Simulation summary

| formula | symmetry | theory | computed min. direct gap [eV] | computed band gap with SOC [eV] |
|---|---|---|---|---|
| C15H12N2OS | P-1 | HSE | 3.71 | 3.59 |